Simulation summary

Na2La2Cd4As2Se3S2 (space group R3m); r2SCAN; volume of the unit cell (hexagonal axes) 1220 Å³; number of formula units Z 3; volume per atom 27.11 Å³
orthorhombic chromium niobate (space group Cmmm, orthorhombic); r2SCAN; volume of the unit cell (Z = 2) 129.8 Å³
cubic Laves phase EuAl2; r2SCAN; volume of the unit cell (24 atoms) 520.1 Å³
monoclinic BiCuO2 (space group P21/m, monoclinic); r2SCAN+D4; volume of the unit cell (Z = 2) 126.6 Å³; volume per atom 15.82 Å³
hexagonal Si3P4 (space group P63/m, hexagonal); PBE; volume of the unit cell 306.5 Å³; number of formula units Z 2
rhombohedral Sc3AgC (space group R-3c, rhombohedral); r2SCAN; volume of the unit cell (hexagonal axes, Z = 6) 546.9 Å³
trigonal SnSb4Se7 (space group P-3m1, trigonal); r2SCAN+rVV10; volume of the unit cell (12 atoms) 324.8 Å³
tetragonal Sr2SnRuO6 (space group I4/m, tetragonal); PBE; volume of the unit cell 269.1 Å³; number of formula units Z 2
tetragonal YMn2Ga2C (space group P4/mmm, tetragonal); HSE06; volume of the unit cell 92.40 Å³; number of atoms in the cell 6; volume per atom 15.40 Å³
Li7Pb2 (space group Cmmm); AM05; volume of the unit cell 671.4 Å³; number of formula units Z 4
rocksalt tantalum carbide (space group Fm-3m, cubic); optB88-vdW; volume of the unit cell 89.19 Å³; number of atoms in the cell 8
orthorhombic La2WN4 (space group Aea2, orthorhombic); r2SCAN; volume of the unit cell 409.1 Å³; number of atoms in the cell 28; volume per atom 14.61 Å³
tetragonal Hf3SnO8 (space group P-4m2, tetragonal); SevenNet-0 (machine-learned potential); volume of the unit cell 138.1 Å³; number of atoms in the cell 12
Sc3Co2Ge4 (space group C2/m); r2SCAN; volume of the unit cell 296.3 Å³; number of formula units Z 2
rhombohedral HfZr2N (space group R-3m, rhombohedral); r2SCAN; volume of the unit cell (hexagonal axes) 214.3 Å³; number of formula units Z 3; volume per atom 17.86 Å³
PdAu2Zn (space group P4/mmm); r2SCAN; volume of the unit cell 63.20 Å³; number of atoms in the cell 4